DFT results

Calculations on CoIr2 [C2/m] with r2SCAN meta-GGA yield a magnetic moment of 0.00 μ_B/atom. With GGA-PBEsol, we obtain for Mg6MnO8 [Fm-3m] a magnetic moment of 0.20 μ_B/atom. Calculations on Bi2CuO4 [P4/ncc] with HSE06 hybrid DFT yield a magnetic moment of 0.00 μ_B/atom. Calculations on FeCo2AlC [P4/mmm] ((100) in-plane biaxial strain of +2%) with r2SCAN meta-GGA yield a magnetic moment of 0.82 μ_B/atom. Calculations on Na2LaPuO6 [P21/c] with r2SCAN+U yield a magnetic moment of 0.00 μ_B/atom. Calculations on FeIr [Cm] with r2SCAN meta-GGA yield a magnetic moment of 0.00 μ_B/atom. With r2SCAN meta-GGA, we obtain for Pr2C2Te [C2/c] (remark: 4f moments left out) a magnetic moment of 0.00 μ_B/atom. Calculations on Mo4Rh8Co3Ir [Cm] with GGA-PBEsol yield a magnetic moment of 0.12 μ_B/atom. With r2SCAN+rVV10, we obtain for RbOsCl6 [R-3m] a magnetic moment of 0.00 μ_B/atom. With r2SCAN+U, we obtain for LaCrF7 [P21/c] a magnetic moment of 0.22 μ_B/atom. With r2SCAN+D3, we obtain for LiBe3NOF8 [R3] a magnetic moment of 0.00 μ_B/atom. With DFT-LDA, we obtain for RbKCo4Te4 [C2/m] (in the ferromagnetic phase) a magnetic moment of 0.28 μ_B/atom. Calculations on the (010) surface of CsVSSe2 [P-1] (19.7 Å film) with GGA-PBEsol yield a magnetic moment of 0.04 μ_B/atom. With r2SCAN meta-GGA, we obtain for monoclinic EuO(OH) a magnetic moment of 1.50 μ_B/atom. With WC, we obtain for FeCo2Ni [P4/mmm] a magnetic moment of 1.59 μ_B/atom. With r2SCAN meta-GGA, we obtain for Ti4MnRu3 [P4/mmm] (remark: the magnetic order is undecided) a magnetic moment of 0.14 μ_B/atom. With r2SCAN+rVV10, we obtain for HfNb5 [P-3m1] a magnetic moment of 0.00 μ_B/atom. Calculations on 4H-BaRhO3 [P63/mmc] with r2SCAN meta-GGA yield a magnetic moment of 0.20 μ_B/atom. With DFT-LDA, we obtain for CuMnBiSe3 [P21/m] (remark: not the ground state) a magnetic moment of 0.83 μ_B/atom. Calculations on CoMn [Pm-3m] with revTPSS yield a magnetic moment of 2.03 μ_B/atom. Calculations on BiIn3Te3 [Cm] with r2SCAN+rVV10 yield a magnetic moment of 0.00 μ_B/atom. With r2SCAN+U, we obtain for Cr2(PO4)3 [R-3] a magnetic moment of 0.18 μ_B/atom. Calculations on C14 YOs2 [P63/mmc] with revPBE yield a magnetic moment of 0.00 μ_B/atom. With r2SCAN+U, we obtain for BeMn8SiB10O24Te2 [P-4] a magnetic moment of 0.00 μ_B/atom.